Task: estimate the r²SCAN result for GdMoO4Cl (space group C2/m, No. 12).
Answer: net magnetization 0.0 Bohr magnetons per atom